Calculated properties

K2Zn3SiAs4 (C222, orthorhombic) was studied in r²SCAN, where its electron effective mass m* equals 0.26 m_e.